Simulation summary

According to DFT-PBEsol, Sr2Cu2CoO2Se2 (space group I4/mmm, tetragonal) has a volume of the unit cell of 288.1 Å³ and a number of formula units Z of 2.
According to PET-MAD-S 1.6 (machine-learned potential), WSO6 (space group R-3, rhombohedral) has a unit cell volume (hexagonal axes) of 238.1 Å³ and a number of formula units Z of 3.
At the DFT (LDA) level, rock-salt silver fluoride shows a cell volume V (Z = 4) of 109.9 Å³.
At the DFT-r2SCAN level, Cs2CdO2 (space group I4/mmm, tetragonal) shows a volume of the unit cell of 285.6 Å³ and a number of formula units Z of 2.